Simulation summary

| Formula | Space group | Theory | Result |
|---|---|---|---|
| Ag2F8Pa | Fmm2, No. 42 | r2SCAN meta-GGA | unit cell volume (Z = 4) 670.1 Å³; volume per atom 15.23 Å³ |
| Au2MoZr3 | P4/mmm, No. 123 | DFT (PBEsol) | unit cell volume 113.5 Å³; number of atoms in the cell 6 |
| Al2Cu | P-3m1, No. 164 | r2SCAN meta-GGA | unit cell volume (6 atoms) 85.83 Å³ |
| Cl2Cs2K2O | I4/mmm, No. 139 | DFT (PBEsol) | unit cell volume 448.9 Å³; number of formula units Z 2 |